{"compound": "cubic copper oxyselenite", "space_group": "P213", "method": "r2SCAN+U", "average partial charge on copper by Bader partitioning [e]": 1.23, "average partial charge on selenium by Bader partitioning [e]": 2.09, "average partial charge on oxygen by Bader partitioning [e]": -1.14}
{"compound": "orthorhombic SrCoGe3", "space_group": "Cmmm", "method": "r2SCAN meta-GGA", "average partial charge on strontium by Bader partitioning [e]": 1.34, "average partial charge on cobalt by Bader partitioning [e]": -0.32, "average partial charge on germanium by Bader partitioning [e]": -0.34}